DFT results

orthorhombic CdZn₂S₂Se (Cmc2₁); PBEsol (remark: doubtful); κl,avg (300 K) 8.841 W/m·K; mean phonon thermal conductivity κph at 300 K, excluding phonon-isotope scattering 9.125 W/m·K
CsZnP (P-6m2); r²SCAN; κl,avg (300 K) 4.350 W/m·K; phonon thermal conductivity perpendicular to the c-axis at 300 K 5.401 W/m·K; c-axis component of the lattice thermal conductivity tensor at 300 K 2.248 W/m·K; mean phonon thermal conductivity κph at 300 K, excluding phonon-isotope scattering 4.495 W/m·K
NaLiCo2O4 (R-3m), 2 + 2 superlattice; PBEsol; κl,avg (300 K) 23.11 W/m·K; phonon thermal conductivity perpendicular to the c-axis at 300 K 31.88 W/m·K; c-axis component of the lattice thermal conductivity tensor at 300 K 5.561 W/m·K; mean phonon thermal conductivity κph at 300 K, excluding phonon-isotope scattering 23.33 W/m·K
Al6P5As (C222), at 3 GPa; PET-OMAD-S (machine-learned potential); κl,avg (300 K) 37.38 W/m·K; mean phonon thermal conductivity κph at 300 K, excluding phonon-isotope scattering 37.38 W/m·K